Calculated properties

Q: What does Stillinger-Weber (force field) give for 8H-ZnS (space group P63mc)?
A: The cell volume V is 315.9 Å³ and the number of formula units Z is 8.

Q: What does r²SCAN give for CoAuIn3 (space group P3m1)?
A: The cell volume V (5 atoms) is 97.69 Å³.

Q: What does PBE give for cubic WO3?
A: The cell volume V (Z = 1) is 56.00 Å³.

Task: estimate the PBEsol result for La3FeInS7 (space group P63) (remark: not the ground state).
Answer: cell volume V 542.1 Å³ and number of formula units Z 2

Q: What does TM give for GeC (space group P-6m2)?
A: The cell volume V is 96.12 Å³ and the number of formula units Z is 4.

Task: estimate the r²SCAN result for HgGa5 (space group P-6m2).
Answer: cell volume V (6 atoms) 117.3 Å³

Q: What does r2SCAN+D3(BJ) give for Al2TeSeS3 (space group Cm)?
A: The cell volume V is 336.9 Å³ and the number of formula units Z is 2.

Task: estimate the PBEsol result for Ru4Al3Si (space group Im-3m).
Answer: cell volume V (Z = 2) 205.9 Å³

Task: estimate the r²SCAN result for CaCl2-type SnO2 (space group Pnnm).
Answer: cell volume V 72.87 Å³ and number of formula units Z 2

Q: What does PBEsol give for VTaNbO6 (space group C2/m)?
A: The cell volume V (36 atoms) is 402.5 Å³.

Task: estimate the PBEsol result for Al4BSb5 (space group Imm2).
Answer: cell volume V (20 atoms) 532.9 Å³ and volume per atom 26.64 Å³

Q: What does r2SCAN+U give for HgZnNiF6 (space group P-31c)?
A: The cell volume V is 234.5 Å³, the number of formula units Z is 2 and the volume per atom is 13.03 Å³.